Computed values

In₉Co₂La [P6/mmm] / r2SCAN meta-GGA / E above hull 84 meV/atom / energy of cohesion 3.04 eV per atom / D(E_F) 0.39 per eV per atom / bare linear specific-heat coefficient γ_b 11.0 mJ/(mol K²) / ρ 7.86 g/cm^3